[r²SCAN+U] monoclinic Fe7V3O16 (Cm): largest atom-resolved magnetic moment = 3.90 μ_B, saturation magnetic polarisation J_s = 0.88 T, energy of the lowest non-ferromagnetic order relative to the ferromagnetic state = -95 meV per magnetic atom
[r²SCAN+rVV10] tetragonal Cd4MnTeSe4 (I-4) (remark: the magnetic order is undecided): largest atom-resolved magnetic moment = 4.31 μ_B, saturation magnetic polarisation J_s = 0.20 T, energy of the lowest non-ferromagnetic order relative to the ferromagnetic state = -4 meV per magnetic atom
[r²SCAN] tetragonal Co11PdGa24 (I4/mmm): largest atom-resolved magnetic moment = 0.45 μ_B, saturation magnetic polarisation J_s = 0.02 T, absolute spin polarisation at the Fermi level = 10 %, energy of the lowest non-ferromagnetic order relative to the ferromagnetic state = 5 meV per magnetic atom
[r²SCAN] tetragonal UNiB4 (I4/mmm): largest atom-resolved magnetic moment = 1.75 μ_B, saturation magnetic polarisation J_s = 0.00 T, absolute spin polarisation at the Fermi level = 0.00 %, energy of the lowest non-ferromagnetic order relative to the ferromagnetic state = -5 meV per magnetic atom
[r²SCAN] hexagonal TiC8 (P6/mmm): largest atom-resolved magnetic moment = 1.11 μ_B, saturation magnetic polarisation J_s = 0.00 T, absolute spin polarisation at the Fermi level = 0.00 %, energy of the lowest non-ferromagnetic order relative to the ferromagnetic state = -26 meV per magnetic atom
[r²SCAN] RuIrO3 (P2/m): largest atom-resolved magnetic moment = 0.47 μ_B, saturation magnetic polarisation J_s = 0.01 T, absolute spin polarisation at the Fermi level = 1 %
[r²SCAN+U] monoclinic CaMnAlF7 (P2/m): largest atom-resolved magnetic moment = 4.22 μ_B, saturation magnetic polarisation J_s = 0.00 T, energy of the lowest non-ferromagnetic order relative to the ferromagnetic state = -1 meV per magnetic atom
[r²SCAN] monoclinic Y2CoTi2N5 (C2/m) (remark: the magnetic order is undecided): largest atom-resolved magnetic moment = 0.33 μ_B, saturation magnetic polarisation J_s = 0.00 T, absolute spin polarisation at the Fermi level = 0.00 %, energy of the lowest non-ferromagnetic order relative to the ferromagnetic state = -1.1 meV per magnetic atom
[r²SCAN] La3Co4Si4I (I-4m2): largest atom-resolved magnetic moment = 0.86 μ_B, saturation magnetic polarisation J_s = 0.00 T, absolute spin polarisation at the Fermi level = 0.00 %, energy of the lowest non-ferromagnetic order relative to the ferromagnetic state = -17 meV per magnetic atom
[r²SCAN] tetragonal Fe2SnGe (P4/nmm) (remark: the magnetic order is undecided): largest atom-resolved magnetic moment = 2.80 μ_B, saturation magnetic polarisation J_s = 0.00 T, absolute spin polarisation at the Fermi level = 0.00 %, energy of the lowest non-ferromagnetic order relative to the ferromagnetic state = 0.0 meV per magnetic atom
[r²SCAN] cubic Fe2CoGa (F-43m): largest atom-resolved magnetic moment = 2.79 μ_B, saturation magnetic polarisation J_s = 1.60 T, absolute spin polarisation at the Fermi level = 51 %, energy of the lowest non-ferromagnetic order relative to the ferromagnetic state = 103 meV per magnetic atom [expt.: Fe2CoGa (L2_1, Fm-3m): saturation moment per atom = 1.27 μB]
[r²SCAN] MgRuSn2 (Cmcm): largest atom-resolved magnetic moment = 0.25 μ_B, saturation magnetic polarisation J_s = 0.00 T, absolute spin polarisation at the Fermi level = 0.00 %, energy of the lowest non-ferromagnetic order relative to the ferromagnetic state = -8 meV per magnetic atom
[r²SCAN] rhombohedral V3MoO6 (R32) (remark: the magnetic order is undecided): largest atom-resolved magnetic moment = 1.51 μ_B, saturation magnetic polarisation J_s = 0.45 T
[r²SCAN] monoclinic AgZn2F6 (P2_1/c): largest atom-resolved magnetic moment = 0.58 μ_B, saturation magnetic polarisation J_s = 0.00 T, energy of the lowest non-ferromagnetic order relative to the ferromagnetic state = -7.5 meV per magnetic atom
[r²SCAN+U] triclinic AgNi2SeO6 (P1) (remark: the magnetic order is undecided): largest atom-resolved magnetic moment = 1.69 μ_B, saturation magnetic polarisation J_s = 0.11 T, energy of the lowest non-ferromagnetic order relative to the ferromagnetic state = -34 meV per magnetic atom
[r²SCAN] rhombohedral Ti8Si (R32): largest atom-resolved magnetic moment = 0.63 μ_B, saturation magnetic polarisation J_s = 0.10 T, absolute spin polarisation at the Fermi level = 8 %, energy of the lowest non-ferromagnetic order relative to the ferromagnetic state = 28 meV per magnetic atom